Computed values

Ge7Si9 (P1) by r²SCAN with spin–orbit coupling (remark: The undoped crystal's own electrons and holes change the coefficient by 10 μV/K or more up to 10¹⁹ per cm³ at 900 K, and the second set's often at heavier doping and lower temperature too. Those values hang on the gap, and on giving electrons and holes the same relaxation time. r2SCAN usually makes a gap too narrow. HSE06 gives these bands a gap of 1.00 eV) → undoped carriers of each sign (600 K) 8e+16 per cm³, undoped carriers of each sign (900 K) 1.5e+18 per cm³
BeSnAsP (Cc) by HSE06 with spin–orbit coupling → undoped carriers of each sign (900 K) 1.4e+16 per cm³
orthorhombic LiAg3O2 (Ibam) by r²SCAN with spin–orbit coupling (remark: The undoped crystal's own electrons and holes change the coefficient by 10 μV/K or more up to 10¹⁸ per cm³ at 900 K, and the second set's often at heavier doping and lower temperature too. Those values hang on the gap, and on giving electrons and holes the same relaxation time. r2SCAN usually makes a gap too narrow. HSE06 gives these bands a gap of 1.83 eV) → undoped carriers of each sign (600 K) 5.7e+15 per cm³, undoped carriers of each sign (900 K) 3.5e+17 per cm³
hexagonal YZnSn (P63/mmc) by r²SCAN with spin–orbit coupling (remark: The undoped crystal's own electrons and holes change the coefficient by 10 μV/K or more up to 10²¹ per cm³ at 300 K, up to 10²¹ at 600 K and up to 10²¹ at 900 K, and the second set's often at heavier doping and lower temperature too. Those values, of which some even have their sign reversed, hang on the overlap, and on giving electrons and holes the same relaxation time. r2SCAN can close a real gap. HSE06 gives these bands no gap) → undoped carriers of each sign (300 K) 7.2e+20 per cm³, undoped carriers of each sign (600 K) 7.5e+20 per cm³, undoped carriers of each sign (900 K) 8e+20 per cm³